First-principles data

compound; space group; theory; remark; magnetic moment [μB/formula unit]
monoclinic BaSr7Cu4(NO4)(AsO4)7; Pm, #6; r2SCAN+U; -; 0.00
cubic Sr2TiFeO6; Fm-3m, #225; HSE06; "doubtful: the run may have ended in a false, metastable or unconverged electronic or spin state; other calculations of this phase find no net moment"; 2.0
Mg2Pd5Sb; Pbam; r²SCAN; -; 0.00
orthorhombic FeNiB2; Amm2, #38; PBEsol; other calculations of this phase find no net moment; 0.93
monoclinic Bi2ThO5; C2/m, #12; r²SCAN; -; 0.00
monoclinic TlSrMg3V3O12; C2/c, #15; r²SCAN; -; 0.00
monoclinic NaOsWO6; P21/m, #11; r2SCAN+rVV10; -; 0.00
tetragonal NbMo4Cr; P4/mmm, #123; r²SCAN; -; 0.69
Tl2CeP2S7; P21/c; BLYP; it relaxed far from the starting structure; 1.00
tetragonal Mo5As4; I4/m, #87; r²SCAN; -; 0.00
tetragonal Rb2CrSnBr6; I4/mmm, #139; r2SCAN+U+rVV10; -; 0.00
hexagonal Y5Ru3; P63/mcm, #193; PBEsol; -; 0.00